DFT results

Within r2SCAN+rVV10, CsLaCdBr6 [P-31c] is found to have an electric field gradient (EFG) Vzz at cesium nuclei of -2.05 ×10²¹ V/m², a (Vxx − Vyy)/Vzz at the Cs site of 0.00, a size of the Cs NMR quadrupolar coupling CQ of 0.170 MHz, a frequency of the uppermost Cs NQR line of 0.036 MHz, an electric field gradient (EFG) Vzz at lanthanum nuclei of 0.68 ×10²¹ V/m² and a (Vxx − Vyy)/Vzz at the La site of 0.00.